- AgPt$_{2}$Mg$_{2}$Sc$_{5}$ (P4/mbm, no. 127): DFT (r2SCAN) mean Bader basin volume (Sc) 13.8 Å³, mean Bader basin volume (Mg) 16.9 Å³, mean Bader basin volume (Pt) 39.4 Å³, mean Bader basin volume (Ag) 35.2 Å³
- Al$_{8}$Pt$_{3}$Ca$_{3}$ (C2/m, no. 12): DFT (r2SCAN) elastic constant (C46) -9.8 GPa
- Mn$_{6}$LaGe$_{6}$ (Immm, no. 71): DFT (r2SCAN) net moment 0.00 μB per atom
- Mn$_{2}$ErBaO$_{5}$ (P4/nmm, no. 129): r²SCAN+U plasma frequency 1.03 eV, rms Fermi velocity 2.59 ×10⁵ m/s, resistivity times mean free path 126 ×10⁻¹⁶ Ω m², lowest plasma frequency 0.05 eV, highest plasma frequency 1.26 eV, resistivity times mean free path along best axis 83.9 ×10⁻¹⁶ Ω m²
- brannerite-type MgV2O6 (C2/m): DFT (r2SCAN) shear modulus 39 GPa, Young's modulus 96 GPa
- ordered Ga$_{0.875}$Al$_{0.125}$As (F-43m, no. 216), hole carriers: PBEsol on HSE06 bands+SOC drift mobility at 300 K 410 cm²/(V s), weighted mobility at 300 K 210 cm²/(V s), diffusion coefficient at 300 K 11 cm²/s, momentum relaxation time at 300 K 96 fs, acoustic branches share of resistance to nearest 5 percent 20, conductivity mass at 300 K 0.41 m_e
- La3NiSiS7 (P1): DFT (r2SCAN) energy above hull 13 meV/atom, cohesive energy 5.34 eV/atom, density 4.45 g/cm³
- IrLa$_{2}$Rb$_{2}$O$_{7}$ (R-3c, no. 167): DFT (r2SCAN) hole mass (in the ab plane) 5.9 m_e
- V5Mo4Mn (P4/mmm): DFT (r2SCAN) elastic constant (C11) 345 GPa, elastic constant (C12) 106 GPa, elastic constant (C13) 111 GPa, elastic constant (C33) 345 GPa, elastic constant (C44) 52.3 GPa, elastic constant (C66) 57.8 GPa
- ScNiAgF$_{6}$ (P-31c, no. 163): r²SCAN+U mean Bader basin volume (Ag) 20.3 Å³, mean Bader basin volume (Ni) 8.9 Å³, mean Bader basin volume (Sc) 8.2 Å³, mean Bader basin volume (F) 14.9 Å³
- NaMn2CrCl8 (P2/m): r²SCAN+U energy above hull 57 meV/atom, density 2.89 g/cm³
- YMgGe (I4/mmm, no. 139): WC density of states within about 0.2 eV of the Fermi level 0.352 states/eV per atom
- Sn$_{3}$InNb$_{10}$Ti$_{2}$ (Pmmm, no. 47): DFT (r2SCAN) log moment slope with log volume 4.82, hydrostatic bulk modulus 156 GPa
- Cu$_{4}$PtSc (F-43m, no. 216): DFT (r2SCAN) volume 13.3 Å³ per atom
- (1 1 2)-oriented V$_{2}$Ca$_{5}$O$_{10}$ surface (P2$_{1}$/c, no. 14): r²SCAN+U surface energy 0.73 J/m²
- potassium bromide (110) (Fm-3m)/Ca$_{3}$AsN (100) (Pnma) interface: r²SCAN+rVV10 work of separation 0.642 J/m², shortest distance across 3.17 Å, interface dipole -0.679 eV
- Ga$_{3}$CuZr$_{2}$ (Cm, no. 8): DFT (r2SCAN) electrons per atom (filled shells, Ga 4p) 2.4, band centre from the Fermi level (filled shells, Ga 4p) -3.23 eV
- Ag$_{2}$KF$_{4}$ (C2/c, no. 15): DFT (r2SCAN) Curie Weiss temperature -31 K
- Ca3BiP (R-3c): r²SCAN+rVV10 mean electron mass 0.18 electron masses
- TbRbS$_{2}$ (R-3m, no. 166): r²SCAN+rVV10 distance to the next valence band 0.00 eV
- (2 1 0)-oriented TaHfBa$_{2}$O$_{6}$ surface (Fm-3m, no. 225): DFT (r2SCAN) surface energy 1.28 J/m²
- SnCa$_{2}$BaBr$_{8}$ (P2/m, no. 10): r²SCAN+rVV10 shifted to the HSE06 gap onset of direct absorption at 1 per μm 3.95 eV, calculated onset above band gap 0.00 eV, onset of direct absorption at 10 per μm 4.18 eV, direct absorption at 589 nm 0.00 per μm, efficiency of an ideal solar cell 0.5 μm thick by direct absorption 0.0 %
- AlY$_{3}$C$_{3}$ (Pnma, no. 62): hybrid DFT (HSE06) calculated least direct gap 0.56 eV
- CdHg$_{4}$F$_{12}$ (I4/mmm, no. 139): DFT (r2SCAN) states at Fermi level with spin-orbit coupling 0.31 per eV per atom
- CoScAs (Pnma, no. 62): DFT (r2SCAN) volume 15.1 Å³ per atom
- Ti4Pt15Bi (R-3m): DFT (r2SCAN) calculated band gap 0.00 eV
- BaBr$_{2}$·2H$_{2}$O (C2/c, no. 15): DFT (r2SCAN) quadrupole coupling size (O) 8.45 MHz, highest NQR line (O) 2.31 MHz, field gradient Vzz (Br) -1.07 ×10²¹ V/m², field gradient's asymmetry (Br) 0.20, quadrupole coupling size (Br) 8.00 MHz, highest NQR line (Br) 4.03 MHz
- Sr$_{3}$SF$_{3}$ (R-3, no. 148): DFT (r2SCAN) isochoric specific heat at 298 K 0.462 J/(g K)
- Au$_{3}$RbSe$_{2}$ (P-3m1, no. 164): HSE06+SOC undoped Seebeck coefficient with scattering by density of states (900 K) -267 μV/K
- ordered Hf$_{0.5}$Ti$_{0.5}$Pt$_{5}$ (C2/m, no. 12): SevenNet-l3i5 (machine-learned potential) bulk modulus 229 GPa
- argutite (germanium dioxide), nitrogen-on-oxygen substitution next to an aluminum-on-germanium substitution (NO–AlGe): PBE0 (remark: Al_Ge–N_O(+3) has rearranged away from the named sites) transition level above valence band (+3/-1) 1.53 eV
- PuBe$_{2}$Ba$_{2}$O$_{6}$ (R-3m, no. 166): DFT (r2SCAN) energy above hull 46 meV/atom, cohesive energy 5.98 eV/atom, density 6.60 g/cm³, formation energy with spin-orbit coupling -3.096 eV/atom